Calculated properties

Formula & Symmetry & Functional & Remark & Result \\
\hline
ZnBi & Pbca & PBEsol & - & conventional cell volume (Z = 8) 417.8 Å³; volume per atom 26.11 Å³ \\
TaAl & P-6m2 & EAM (force field) & doubtful: it relaxed to a cell whose proportions differ from the given one's by over 8% & volume of the conventional unit cell (Z = 1) 35.13 Å³; volume per atom 17.57 Å³ \\